formula & space group & method & Sommerfeld coefficient γ [mJ/(mol K²)] \\
\hline
NbHfC & R3m, #160 & PBEsol+DMFT & 5.028 \\
SnCo$_2$Y$_2$ & P2/m, #10 & PBEsol+DMFT & 25.620 \\